DFT results

| Compound | Symmetry | Case | Method | Remark | Result |
|---|---|---|---|---|---|
| Ba2N2F | C2/c | temperature: 300 K | DFT (r2SCAN) | - | median free path (heat carriers) 12 nm; median speed (heat carriers) 1.8 km/s; median lifetime (heat carriers) 6.1 ps |
| NaNp2Cl8 | C2/m | - | r2SCAN+U | - | field gradient Vzz (Na) -0.95 ×10²¹ V/m²; field gradient's asymmetry (Na) 0.56; quadrupole coupling size (Na) 2.39 MHz; highest NQR line (Na) 1.26 MHz |
| Ca2MgAu7 | P-4m2 | - | DFT (r2SCAN) | - | reflectance (450 nm) 47 %; reflectance (550 nm) 57 %; reflectance (633 nm) 61 %; reflectance (650 nm) 61 % |
| amorphous Al55Na27Zr18 oxide | - | - | r2SCAN+rVV10 | a learned potential made the glass | density 3.268 g/cm³; Young's modulus 96.888 GPa; mean coordination of the cations 4.811; mean bond length 2.039 Å; formation energy -3.099 eV/atom |
| RbNpWO6 | Imma | - | DFT (r2SCAN) | - | magnetisation 0.15 T |
| KF(100) [Fm-3m]/RbNdO2(0001) [R-3m] interface, coincidence cell 2 | - | - | r2SCAN+rVV10 | - | work of separation 0.178 J/m²; shortest distance across 2.88 Å; interface dipole 0.255 eV |
| BaGa2Ge2O8 | P21/c | antimony substitutional on germanium (SbGe), site multiplicity 4, Wyckoff letter e, coordinates 0.44 0.7 0.07 | r2SCAN with HSE06 band edges | - | zero phonon line (hole capture at charge 0) 3.54 eV; relaxation energy (hole capture at charge 0) 1.75 eV; mean phonon energy (hole capture at charge 0) 52 meV; lower bound on the Huang Rhys factor (hole capture at charge 0) 33.7; emission peak if radiative (hole capture at charge 0) 1.79 eV |
| Ga4Sb3As | I-42m | Sb on Ga's site, in the growth that favours it most | r2SCAN+rVV10 with HSE06 band edges | - | formation energy with Fermi level in mid gap 1.62 eV |
| AgMoO2(PO4) | P21/c | interstitial H | DD-RSH-CAM | further charges may be stable | transition level above valence band (+1/0) 2.73 eV; transition level below conduction band (+1/0) 2.10 eV |
| K3PrBi2Se6 | C2/m | - | r2SCAN+rVV10 | - | electron density of states mass 0.93 m_e; effective density of conduction states at 300 K 2.2e+19 per cm³; distance to the next conduction band 0.72 eV; hole mass 1.0 m_e; hole density of states mass 5.5 m_e; effective density of valence states at 300 K 3.2e+20 per cm³ |
| Ba2Ca3Pt4 | P21/c | - | DFT (r2SCAN) | - | formation energy -0.92 eV per atom |
| PtAgB | R-3m | - | DFT (r2SCAN) | - | volume 13.8 Å³ per atom |
| CaCu2Sn | R-3m | - | DFT-PBEsol | - | lowest optical phonon at the zone centre (negative if imaginary) 45.11 cm⁻¹; resistivity from phonons at 300 K (in the basal plane) 14.30 μΩ cm; resistivity from phonons at 300 K (along c) 46.87 μΩ cm; electron-phonon coupling constant λ 0.367; electrons' mean free path at 300 K 10.14 nm |
| C15H17ClCuN2O2 | P-1 | - | hybrid DFT (HSE06) | - | calculated least direct gap 3.00 eV |
| Sr2LaO3 | C2/m | - | MACE-MPA-0 (machine-learned potential) | - | volume 18.1 Å³ per atom |
| Ba3Ta2Se9 | P21/c | - | r2SCAN+rVV10 | - | mean Bader basin volume (Ba) 27.5 Å³; mean Bader basin volume (Ta) 13.6 Å³; mean Bader basin volume (Se) 32.1 Å³ |
| Sr8Ti7SiO24 | Pm-3m | - | DFT (r2SCAN) | - | volume 11.7 Å³ per atom |
| Mg4Ni5Sb4 | R3m | - | DFT-PBEsol | - | volume 16.9 Å³ per atom |
| VCuSb | I4/mmm | - | DFT (r2SCAN) | - | interband ε2 (3 eV) 16; interband ε2 (5 eV) 12 |
| RbPuTiBr6 | Cc | - | hybrid DFT (HSE06) | - | sizes of the largest moments within atomic spheres (Pu) 4.82 μB; sizes of the largest moments within atomic spheres (Ti) 1.62 μB |
| ScSnN | P-6m2 | - | DFT (LDA) | - | formation energy -0.99 eV per atom |
| Th2Ni2Te | C2/m | - | DFT (r2SCAN) | - | resistivity times mean free path along worst axis 79.5 ×10⁻¹⁶ Ω m² |
| Ag2AuSn4 | C2/m | - | DFT (r2SCAN) | - | states at the Fermi level 0.36 per eV per atom |
| RbCdRhBr6 | P312 | - | r2SCAN+rVV10 | - | electron effective mass 5.70 electron masses |